DFT results

| crystal | symmetry | case | theory | remark | work function Φ [eV] |
|---|---|---|---|---|---|
| tetragonal intermetallic SrPd2GaSn(100) surface | #129 | d_slab = 4.6 Å | r2SCAN | - | 3.46 |
| orthorhombic niobium nickel germanide NbNiGe(100) surface | #62 | top layer a half-occupied layer of Nb, then Nb | r2SCAN | - | 3.80 |
| tetragonal dysprosium magnesium germanide Dy2MgGe2(110) surface | #127 | top layer Dy, then Ge | r2SCAN | - | 2.75 |
| orthorhombic intermetallic YbAuIn2(001) surface | #63 | d_slab = 11.3 Å | r2SCAN | - | 4.16 |
| tetragonal intermetallic Ba5Sr4In4(100) surface | #87 | top layer BaSrIn, then Ba | r2SCAN | - | 2.52 |
| rhombohedral vanadium rhodium carbide V2RhC(11-20) surface | #160 | d_slab = 8.5 Å | r2SCAN | - | 4.10 |
| orthorhombic iron boride Fe3B(010) surface | #62 | d_slab = 16.3 Å | HSE12s | doubtful | 3.64 |
| tetragonal intermetallic NiIn3(100) surface | #136 | d_slab = 16.9 Å | HSEsol | - | 4.30 |
| orthorhombic cobalt boride Co3B(001) surface | #62 | - | r2SCAN | - | 4.74 |
| tetragonal intermetallic BaHg2Sn2(112) surface | #129 | - | r2SCAN | - | 3.79 |
| L12 Pt3Hf(221) surface | #221 | - | r2SCAN | - | 4.62 |